Compound	Space group	Case	Functional	Remark	Result
Ge2MgY2	P4/mbm, tetragonal	p-type conduction	r2SCAN+SOC	The undoped crystal's own electrons and holes change the coefficient by 10 μV/K or more up to 10²¹ per cm³ at 300 K, up to 10²¹ at 600 K and up to 10²¹ at 900 K, and the second set's often at heavier doping and lower temperature too. Those values hang on the overlap, and on giving electrons and holes the same relaxation time. r2SCAN can close a real gap. HSE06 gives these bands no gap	peak relaxation-time-normalized power factor at 300 K 0.070 ×10¹⁰ W/(m K² s); peak relaxation-time-normalized power factor at 600 K 0.28 ×10¹⁰ W/(m K² s); peak relaxation-time-normalized power factor at 900 K 0.69 ×10¹⁰ W/(m K² s)
AgLaSSe	R-3m, rhombohedral	electrons as charge carriers	HSE06+SOC	-	(S²σ/τ)_max at T = 300 K subject to abs(S) ≥ 100 μV/K 2.6 ×10¹⁰ W/(m K² s); (S²σ/τ)_max at T = 600 K subject to abs(S) ≥ 100 μV/K 11 ×10¹⁰ W/(m K² s)
IIn	Cmcm, orthorhombic	p-type conduction	HSE06+SOC	-	(S²σ/τ)_max at T = 300 K subject to abs(S) ≥ 100 μV/K 7.0 ×10¹⁰ W/(m K² s)
NbS4Sc	C2/m, monoclinic	p-type conduction	r2SCAN+SOC	The undoped crystal's own electrons and holes change the coefficient by 10 μV/K or more up to 10²⁰ per cm³ at 300 K, up to 10²⁰ at 600 K and up to 10²⁰ at 900 K, and the second set's often at heavier doping and lower temperature too. Those values, of which some even have their sign reversed, hang on the gap, and on giving electrons and holes the same relaxation time. r2SCAN usually makes a gap too narrow. HSE06 gives these bands a gap of 0.32 eV	peak relaxation-time-normalized power factor at 300 K 10 ×10¹⁰ W/(m K² s); peak relaxation-time-normalized power factor at 600 K 31 ×10¹⁰ W/(m K² s); peak relaxation-time-normalized power factor at 900 K 53 ×10¹⁰ W/(m K² s)
orthorhombic inverse perovskite Ca3GeO	Pnma, orthorhombic	p-type conduction	HSE06+SOC	-	(S²σ/τ)_max at T = 600 K subject to abs(S) ≥ 100 μV/K 21 ×10¹⁰ W/(m K² s)
In2MgS2Se2	R-3m, rhombohedral	electrons as charge carriers	HSE06+SOC	-	peak relaxation-time-normalized power factor at 300 K 1.7 ×10¹⁰ W/(m K² s); peak relaxation-time-normalized power factor at 600 K 4.6 ×10¹⁰ W/(m K² s); peak relaxation-time-normalized power factor at 900 K 8.2 ×10¹⁰ W/(m K² s)
AsInOSr	P63mc, hexagonal	p-type conduction	HSE06+SOC	-	(S²σ/τ)_max at T = 300 K subject to abs(S) ≥ 100 μV/K 4.4 ×10¹⁰ W/(m K² s); (S²σ/τ)_max at T = 600 K subject to abs(S) ≥ 100 μV/K 16 ×10¹⁰ W/(m K² s)
AgHg2BS4	Pmn21	holes	HSE06+SOC	-	peak relaxation-time-normalized power factor at 300 K 9.1 ×10¹⁰ W/(m K² s); peak relaxation-time-normalized power factor at 600 K 23 ×10¹⁰ W/(m K² s); peak relaxation-time-normalized power factor at 900 K 35 ×10¹⁰ W/(m K² s)
tetragonal FOY	-	p-type conduction	HSE06+SOC	-	peak relaxation-time-normalized power factor at 300 K 50 ×10¹⁰ W/(m K² s); peak relaxation-time-normalized power factor at 600 K 82 ×10¹⁰ W/(m K² s); peak relaxation-time-normalized power factor at 900 K 97 ×10¹⁰ W/(m K² s)
F6Rb3Sc	Fm-3m, cubic	p-type conduction	r2SCAN+SOC	The holes are so heavy that they may hop rather than move in bands, which the calculation assumes	peak relaxation-time-normalized power factor at 300 K 13 ×10¹⁰ W/(m K² s); peak relaxation-time-normalized power factor at 600 K 15 ×10¹⁰ W/(m K² s); peak relaxation-time-normalized power factor at 900 K 17 ×10¹⁰ W/(m K² s)
CdMg6O8Zn	P4/mmm, tetragonal	electrons as charge carriers	HSE06+SOC	-	peak relaxation-time-normalized power factor at 300 K 2.3 ×10¹⁰ W/(m K² s); peak relaxation-time-normalized power factor at 600 K 6.3 ×10¹⁰ W/(m K² s); peak relaxation-time-normalized power factor at 900 K 11 ×10¹⁰ W/(m K² s)
Ge2Os	C2/m, monoclinic	p-type conduction	HSE06+SOC	-	(S²σ/τ)_max at T = 300 K subject to abs(S) ≥ 100 μV/K 13 ×10¹⁰ W/(m K² s)
OsSbTe	P21/c	electrons	r2SCAN+SOC	The undoped crystal's own electrons and holes change the coefficient by 10 μV/K or more up to 10¹⁹ per cm³ at 900 K, and the second set's often at heavier doping and lower temperature too. Those values hang on the gap, and on giving electrons and holes the same relaxation time. r2SCAN usually makes a gap too narrow. HSE06 gives these bands a gap of 1.34 eV	(S²σ/τ)_max at T = 300 K subject to abs(S) ≥ 100 μV/K 4.6 ×10¹⁰ W/(m K² s)
As2STe2	R-3m, rhombohedral	electrons as charge carriers	HSE06+SOC	-	peak relaxation-time-normalized power factor at 300 K 17 ×10¹⁰ W/(m K² s)
In2Se2Te	I41md, tetragonal	electrons as charge carriers	r2SCAN+SOC	-	peak relaxation-time-normalized power factor at 300 K 6.2 ×10¹⁰ W/(m K² s); peak relaxation-time-normalized power factor at 600 K 18 ×10¹⁰ W/(m K² s); peak relaxation-time-normalized power factor at 900 K 26 ×10¹⁰ W/(m K² s)